First-principles data

Crystal; Space group; Functional; Result
K3O(NO2); #108; DFT-r2SCAN; "√⟨u_c²⟩ of K at 298 K 0.167 angstrom; root-mean-square displacement of potassium perpendicular to the c axis at 298 K 0.161 angstrom; √⟨u_c²⟩ of N at 298 K 0.156 angstrom; root-mean-square displacement of nitrogen perpendicular to the c axis at 298 K 0.195 angstrom; √⟨u_c²⟩ of O at 298 K 0.192 angstrom; root-mean-square displacement of oxygen perpendicular to the c axis at 298 K 0.164 angstrom"
AlSiCN; #156; DFT-r2SCAN; "√⟨u_c²⟩ of N at 298 K 0.055 angstrom; root-mean-square displacement of nitrogen perpendicular to the c axis at 298 K 0.057 angstrom"
La4N2Se2S; C2/m; DFT-r2SCAN; "rms displacement u_rms of La along [100] at T = 298 K 0.092 angstrom; RMS atomic displacement (La, b axis, 298 K) 0.086 angstrom; √⟨u_c²⟩ of La at 298 K 0.089 angstrom; rms displacement u_rms of N along [100] at T = 298 K 0.091 angstrom; RMS atomic displacement (N, b axis, 298 K) 0.091 angstrom; √⟨u_c²⟩ of N at 298 K 0.100 angstrom"
Ba6As3O; #36; r2SCAN+rVV10; "rms displacement u_rms of O along [100] at T = 298 K 0.155 angstrom; RMS atomic displacement (O, b axis, 298 K) 0.142 angstrom; √⟨u_c²⟩ of O at 298 K 0.124 angstrom"
Fe3O2(PO4)2; P21/c; r2SCAN+U; "rms displacement u_rms of O along [100] at T = 298 K 0.102 angstrom; RMS atomic displacement (O, b axis, 298 K) 0.091 angstrom; √⟨u_c²⟩ of O at 298 K 0.099 angstrom"
calcium magnesium antimonide (CaMg2Sb2); #164; r2SCAN+rVV10; "√⟨u_c²⟩ of Ca at 298 K 0.108 angstrom; root-mean-square displacement of calcium perpendicular to the c axis at 298 K 0.112 angstrom; √⟨u_c²⟩ of Mg at 298 K 0.111 angstrom; root-mean-square displacement of magnesium perpendicular to the c axis at 298 K 0.108 angstrom; √⟨u_c²⟩ of Sb at 298 K 0.097 angstrom; root-mean-square displacement of antimony perpendicular to the c axis at 298 K 0.094 angstrom"
strontium gadolinium bismuth oxide (Sr2GdBiO6); #14; DFT-r2SCAN; "rms displacement u_rms of Sr along [100] at T = 298 K 0.088 angstrom; RMS atomic displacement (Sr, b axis, 298 K) 0.086 angstrom; √⟨u_c²⟩ of Sr at 298 K 0.091 angstrom; rms displacement u_rms of Gd along [100] at T = 298 K 0.066 angstrom; RMS atomic displacement (Gd, b axis, 298 K) 0.065 angstrom; √⟨u_c²⟩ of Gd at 298 K 0.067 angstrom"
yttrium silver telluride (YAgTe2); #113; r2SCAN+rVV10; "√⟨u_c²⟩ of Ag at 298 K 0.165 angstrom; root-mean-square displacement of silver perpendicular to the c axis at 298 K 0.158 angstrom; √⟨u_c²⟩ of Y at 298 K 0.108 angstrom; root-mean-square displacement of yttrium perpendicular to the c axis at 298 K 0.108 angstrom; √⟨u_c²⟩ of Te at 298 K 0.110 angstrom; root-mean-square displacement of tellurium perpendicular to the c axis at 298 K 0.110 angstrom"
Cd2Sn2AsP3; #5; r2SCAN+rVV10; "rms displacement u_rms of As along [100] at T = 298 K 0.110 angstrom; RMS atomic displacement (As, b axis, 298 K) 0.104 angstrom; √⟨u_c²⟩ of As at 298 K 0.105 angstrom; rms displacement u_rms of P along [100] at T = 298 K 0.102 angstrom; RMS atomic displacement (P, b axis, 298 K) 0.104 angstrom; √⟨u_c²⟩ of P at 298 K 0.103 angstrom"
zinc nickel oxide (Zn2Ni3O8); #12; r2SCAN+U; "rms displacement u_rms of O along [100] at T = 298 K 0.075 angstrom; RMS atomic displacement (O, b axis, 298 K) 0.071 angstrom; √⟨u_c²⟩ of O at 298 K 0.071 angstrom"
Li2HgGeSe4; #121; r2SCAN+rVV10; "√⟨u_c²⟩ of Li at 298 K 0.158 angstrom; root-mean-square displacement of lithium perpendicular to the c axis at 298 K 0.161 angstrom; √⟨u_c²⟩ of Hg at 298 K 0.197 angstrom; root-mean-square displacement of mercury perpendicular to the c axis at 298 K 0.151 angstrom; √⟨u_c²⟩ of Ge at 298 K 0.117 angstrom; root-mean-square displacement of germanium perpendicular to the c axis at 298 K 0.108 angstrom"
copper scandium sulfide (CuScS2); #12; DFT-r2SCAN; "rms displacement u_rms of Cu along [100] at T = 298 K 0.098 angstrom; RMS atomic displacement (Cu, b axis, 298 K) 0.106 angstrom; √⟨u_c²⟩ of Cu at 298 K 0.124 angstrom; rms displacement u_rms of Sc along [100] at T = 298 K 0.089 angstrom; RMS atomic displacement (Sc, b axis, 298 K) 0.081 angstrom; √⟨u_c²⟩ of Sc at 298 K 0.083 angstrom"
Cu2BS3; Cc; DFT-r2SCAN; "rms displacement u_rms of S along [100] at T = 298 K 0.079 angstrom; RMS atomic displacement (S, b axis, 298 K) 0.078 angstrom; √⟨u_c²⟩ of S at 298 K 0.080 angstrom"
aluminum orthoniobate; #13; DFT-r2SCAN; "rms displacement u_rms of O along [100] at T = 298 K 0.068 angstrom; RMS atomic displacement (O, b axis, 298 K) 0.069 angstrom; √⟨u_c²⟩ of O at 298 K 0.066 angstrom"
Zn3V2O8; Cmce; DFT-r2SCAN; "rms displacement u_rms of Zn along [100] at T = 298 K 0.080 angstrom; RMS atomic displacement (Zn, b axis, 298 K) 0.093 angstrom; √⟨u_c²⟩ of Zn at 298 K 0.081 angstrom; rms displacement u_rms of V along [100] at T = 298 K 0.071 angstrom; RMS atomic displacement (V, b axis, 298 K) 0.063 angstrom; √⟨u_c²⟩ of V at 298 K 0.065 angstrom"
yttrium indium sulfide (YIn3S6); #11; DFT-r2SCAN; "rms displacement u_rms of Y along [100] at T = 298 K 0.090 angstrom; RMS atomic displacement (Y, b axis, 298 K) 0.081 angstrom; √⟨u_c²⟩ of Y at 298 K 0.095 angstrom; rms displacement u_rms of In along [100] at T = 298 K 0.102 angstrom; RMS atomic displacement (In, b axis, 298 K) 0.099 angstrom; √⟨u_c²⟩ of In at 298 K 0.120 angstrom"